Simulation summary

According to DFT-LDA, GeSi<sub>4</sub>C<sub>4</sub>Sn (#44) has a volume of the conventional unit cell of 254.1 Å³ and a number of formula units Z of 2. At the r2SCAN meta-GGA level, Nd<sub>2</sub>Tb<sub>4</sub>O<sub>8</sub>(O<sub>2</sub>) (#12) shows a unit cell volume of 450.2 Å³ and a number of atoms in the cell of 32. According to r2SCAN+rVV10, Zr2B2S (P63/mmc) has a unit cell volume of 131.6 Å³, a number of formula units Z of 2 and a volume per atom of 13.16 Å³. At the r2SCAN meta-GGA level, CrPd3Au2 (Cmmm) shows a volume of the conventional unit cell of 375.6 Å³ and a number of formula units Z of 4. According to SCAN, RbAu<sub>3</sub>S<sub>2</sub> (#12) has a conventional cell volume of 663.5 Å³ and a number of atoms in the cell of 24. According to r2SCAN meta-GGA, Y<sub>6</sub>ZnIn<sub>5</sub> (#65) has a conventional cell volume of 619.4 Å³ and a number of atoms in the cell of 24. At the SCAN level, BaSrHfNbO<sub>6</sub> (#216) shows a unit cell volume (40 atoms) of 554.1 Å³ and a volume per atom of 13.85 Å³. According to PBEsol+D3, Al<sub>4</sub>Pb (#164) has a cell volume (Z = 1) of 97.20 Å³. At the r2SCAN meta-GGA level, K3SmF6 (P21/c) shows a unit cell volume (20 atoms) of 381.2 Å³ and a volume per atom of 19.06 Å³. At the PET-OMAD-S (machine-learned potential) level, Ga<sub>3</sub>PBi<sub>2</sub> (#44) shows a unit cell volume (12 atoms) of 325.7 Å³. According to revTPSS, K<sub>4</sub>NaBa (#99) has a conventional cell volume of 397.4 Å³, a number of formula units Z of 1 and a volume per atom of 66.23 Å³. According to revTPSS, Sr<sub>2</sub>PbO<sub>4</sub> (#139) has a cell volume (14 atoms) of 232.2 Å³ and a volume per atom of 16.59 Å³.